Ca3Rh8B6 [#69] / DFT (r2SCAN) / formation energy -0.7 eV/atom
Cs2TlGaF6 [#225] / DFT (r2SCAN) / magnetic moment 0.0 μB/atom